{"compound": "orthorhombic CaN6", "space_group": "Fddd, No. 70", "measured": "formation enthalpy 3.5 kcal/mol, or 0.0217 eV/atom (298 K)", "method": "PET-OMAD-S (machine-learned potential)", "E_form [eV/atom]": -0.3}
{"compound": "tetragonal palladium(II) selenide (PdSe)", "space_group": "P42/mbc, No. 135", "method": "rVV10", "E_form [eV/atom]": -0.3}
{"compound": "Nb4CS5", "space_group": "C2/m", "method": "r2SCAN", "E_form [eV/atom]": -1.1}
{"compound": "Mo4CrSi3", "space_group": "I4/mcm", "method": "r2SCAN", "E_form [eV/atom]": -0.4}
{"compound": "orthorhombic NiPdB", "space_group": "Fdd2, No. 43", "method": "r2SCAN", "E_form [eV/atom]": -0.2}
{"compound": "Na2O2", "space_group": "P-62m", "measured": "formation enthalpy -510.9 kJ/mol (298 K)", "method": "PBE", "E_form [eV/atom]": -1.1}
{"compound": "tetragonal MnTi2O4", "space_group": "I41/a, No. 88", "method": "r2SCAN+U", "E_form [eV/atom]": -2.9}
{"compound": "orthorhombic CaInCl3", "space_group": "Cmcm, No. 63", "method": "WC", "remark": "doubtful: it includes the strain energy of another functional's geometry", "E_form [eV/atom]": -1.8}
{"compound": "monoclinic Pt3Al5", "space_group": "C2/m, No. 12", "method": "PET-OMat-S (machine-learned potential)", "E_form [eV/atom]": -0.7}
{"compound": "tetragonal VHfS4", "space_group": "I-4, No. 82", "system": "spins ferromagnetic", "method": "MS-B86bl", "remark": "doubtful: it includes the strain energy of another functional's geometry", "E_form [eV/atom]": -0.8}
{"compound": "rhombohedral SrLaSbS", "space_group": "R3m, No. 160", "method": "SevenNet-0 (machine-learned potential)", "E_form [eV/atom]": -1.6}
{"compound": "rhombohedral ordered AlAs0.4Sb0.6", "space_group": "R3m, No. 160", "method": "SG4", "E_form [eV/atom]": -0.1}